Computed values

| Compound | Space group | System | Functional | Remark | Result |
|---|---|---|---|---|---|
| NiCu6Ge(112) slab | P4/mmm | - | DFT-r2SCAN | on (112), with the saddle 0.53 eV below the gas | DFT-r2SCAN reaction barrier for H2 dissociation starting from the free molecule and clean surface 0 eV |
| Hf2ZrO | Cc | under biaxial strain of +1% in the (001) plane, other dimensions fixed | DFT-HSE06 | - | density of states N(E) averaged over approximately E_F ± 0.2 eV 0.224 states/eV per atom; strain energy 3.907 meV/atom; half-trace of the in-plane stress tensor (compression negative) 3.486 GPa |